{"formula": "KBa3N", "sg": "P63/mmc, No. 194", "xc": "r²SCAN", "W_adh with Mg(0001) (DFT, r²SCAN) [J/m2]": 0.65}